GGA-PBEsol gives BeCd2S2Se (space group I-4m2) a formation enthalpy of -0.65 eV atom⁻¹.
r²SCAN predicts that NbRh₂Au (space group P4/mmm) has a volume per atom of 15.3 Å³/atom.
r²SCAN predicts that HfCoNiSi₃ (space group R3m) (at a pressure of 4 GPa) has a volume per atom of 14.1 Å³/atom.
r²SCAN gives the (1 1 1) surface of Sr₄AlTaO₈ (space group Cmmm) (top layer half a plane of O, then 2 Sr) a specific surface energy of 1.10 J/m2.
r²SCAN predicts that Eu2Re2O7 (space group Ima2) has an O 2p PDOS per atom integrated over occupied states of 4.9 and a centre of gravity of the occupied O 2p states with respect to the Fermi energy of -5.10 eV.
r²SCAN gives ordered Ga₀.₇₅Al₀.₂₅N (space group Cm) a clamped-ion dielectric permittivity ε(∞) of 5.07, a frequency of the lowest-lying optic mode at the zone centre of 152 cm^-1, a highest phonon frequency at Γ with the non-analytical term correction of 796 cm^-1 and a mean polar phonon frequency of 564 cm^-1.
r2SCAN with spin–orbit coupling predicts that free holes in BaLa₂PtO₅ (space group P4/mbm) has a peak thermoelectric power factor per relaxation time at room temperature of 9.6 ×10¹⁰ W/(m K² s), a peak thermoelectric power factor per relaxation time at 600 K of 15 ×10¹⁰ W/(m K² s) and a peak thermoelectric power factor per relaxation time at 900 K of 14 ×10¹⁰ W/(m K² s).
r²SCAN gives Sr₂InTiS₅ (space group Cmc2₁) an elastic constant C11 of 111 GPa, an elastic constant C12 of 26.8 GPa, an elastic constant C13 of 31.3 GPa, an elastic constant C22 of 72.4 GPa, an elastic constant C23 of 35.4 GPa and an elastic constant C33 of 75.6 GPa.
r²SCAN predicts that CaZn₁₀Al₂ (space group Fmmm) has a distance between nearest zinc atoms of 2.55 Å, a minimum Zn–Al interatomic distance of 2.60 Å and a minimum Ca–Zn interatomic distance of 3.12 Å.
r²SCAN predicts that ordered ZrNbSi₀.₂₅Ge₀.₇₅ (space group I4mm) (remark: without LO-TO splitting) has a top zone-centre optical mode of 346 cm^-1.
r²SCAN gives LaP₃O₉ (lanthanum metaphosphate) (space group Cc) an Eg (r2SCAN, no SOC) of 6.00 eV.
r2SCAN+U+rVV10 predicts that Li₄VI₆F (space group Cm) has an average Bader charge of Li of 0.91 e, an average Bader charge of V of 1.45 e, an average Bader charge of I of -0.69 e and an average Bader charge of F of -0.96 e.
r2SCAN+rVV10 predicts that ScTeS (space group Cmcm) has a volume per atom of 24.9 Å³/atom.
PBEsol+DMFT gives Cr₂PdB₂ (space group Immm) (remark: not the ground state) a largest long-lived d-shell local moment in the paramagnetic state of 0.431 μB, a maximum equal-time d-shell moment of 2.053 μB and a mass enhancement factor of 1.425.
r²SCAN predicts that M-dysprosium niobate has an elastic constant C46 of -0.4 GPa.
HSE predicts that CaCo(AsO₄)(OH) (space group P2₁2₁2₁) has a computed smallest direct band-gap energy Eg,dir of 4.03 eV.
r²SCAN predicts that CaIn₃ (space group Pm3̄m) (remark: without LO-TO splitting) has a top zone-centre optical mode of 184 cm^-1.
HSE predicts that Sb₂AlP₂As (space group P3̄m1) (remark: doubtful: the k-mesh, or the interpolation on it, may be too coarse) has an electronic density of states near the Fermi level (within about 0.2 eV) of 0.334 states/eV per atom.
HSE gives Os incorporated on the Ti site (OsTi) in TiO glass (atomic ratio Ti:O = 33.3:66.7) (remark: this method missed its lab check; a learned potential made the glass) a SD of vertical charge transition level from E_VBM across defect sites (q: -2 → -1) of 0.15 eV.
r²SCAN gives Mn₂AlB₂ (manganese aluminum boride) (space group P4/mbm) an imaginary part of the dielectric constant due to interband transitions at 0.5 eV of 29, an imaginary part of the dielectric constant due to interband transitions at 0.75 eV of 36, an imaginary part of the dielectric constant due to interband transitions at 1 eV of 27, an imaginary part of the dielectric constant due to interband transitions at 1.25 eV of 22, an imaginary part of the dielectric constant due to interband transitions at 1.5 eV of 23 and an imaginary part of the dielectric constant due to interband transitions at 2 eV of 23.
r2SCAN+rVV10 gives TaAs (103)/Sr₂Ge (001) (remark: this method failed a lab check: work of separation) a work of interfacial separation of 1.57 J/m2.
r2SCAN+rVV10 predicts that Ti(IO3)4 (space group P-1) (at 300 K) has a κL,a of 2.4 W m⁻¹ K⁻¹, a b-axis lattice thermal conductivity of 1.4 W m⁻¹ K⁻¹ and a κL,c of 1.5 W m⁻¹ K⁻¹.
PET-OMAD-S (machine-learned potential) gives ordered Ta₀.₇₅Nb₀.₂₅W (space group P4/mmm) a volume per atom of 16.5 Å³/atom.
r²SCAN predicts that Li₄RuTcO₆ (space group C2) has a 1D u_rms(Li) at 0 K of 0.090 Å, a 1D u_rms(Ru) at 0 K of 0.030 Å, a 1D u_rms(Tc) at 0 K of 0.031 Å and a 1D u_rms(O) at 0 K of 0.053 Å.